Simulation summary

We ran r2SCAN on ScY2P3 (space group P-3m1) and found that its formation energy is -1.8 eV per atom. We ran r2SCAN on MgAl2Si6O16 (space group P1) and found that its formation energy is -3.0 eV per atom. When ytterbium dibromide (space group Pbcn) is calculated with HSE06, the formation energy is -2.2 eV per atom. When 2H-tantalum(IV) telluride is calculated with MACE-MPA-0 (machine-learned potential) (remark: doubtful: it includes the strain energy of another functional's geometry), the formation energy is -0.4 eV per atom. When Mg2Ge2PBi2As (space group C2) is calculated with MACE-MPA-0+D3(BJ) (machine-learned potential) (remark: doubtful: it relaxed to a cell whose proportions differ from the given one's by over 8%), the formation energy is 0.0 eV per atom. When SnGeSi2O8 (space group Pm) is calculated with HSE06 (remark: doubtful: it includes the strain energy of another functional's geometry), the formation energy is -2.2 eV per atom. We ran r2SCAN+rVV10 on SnAgRbTe3 (space group P21/m) and found that its formation energy is -0.5 eV per atom. We ran r2SCAN+rVV10 on RbSbOSe (space group Cc) and found that its formation energy is -1.2 eV per atom.